{"compound": "LiCoIrSi", "space_group": "P3m1", "system": "3 + 3 superlattice", "method": "r²SCAN", "compression modulus [GPa]": 218}
{"compound": "Ta₄C₃S₂", "space_group": "#160", "method": "r²SCAN", "compression modulus [GPa]": 89}
{"compound": "BiAgCuO₃", "space_group": "#7", "method": "SevenNet-0+D3(BJ) (machine-learned potential)", "compression modulus [GPa]": 81}
{"compound": "AlLaBaO₄", "space_group": "#107", "method": "PET-OMat-S (machine-learned potential)", "compression modulus [GPa]": 131}
{"compound": "MgCa₂AsN", "space_group": "#123", "method": "r²SCAN", "compression modulus [GPa]": 74}
{"compound": "OsCuAl", "space_group": "P4/nmm", "method": "PBEsol", "compression modulus [GPa]": 202}
{"compound": "Ga₁₁O₁₅N", "space_group": "#1", "method": "r²SCAN", "compression modulus [GPa]": 198}
{"compound": "ZnZr₅", "space_group": "#189", "method": "PET-MAD-S 1.6 (machine-learned potential)", "compression modulus [GPa]": 83}
{"compound": "cubic perovskite TiBaO₃", "method": "LAK", "compression modulus [GPa]": 176, "experiment": "bulk modulus = 200 GPa (cubic perovskite)"}
{"compound": "In₃Ru₂Sc₃", "space_group": "#189", "method": "r²SCAN", "compression modulus [GPa]": 100}
{"compound": "SnMg₂SiP₄", "space_group": "#82", "method": "LDA", "compression modulus [GPa]": 71}
{"compound": "AgPtMg₄La₂", "space_group": "#38", "method": "r²SCAN", "compression modulus [GPa]": 55}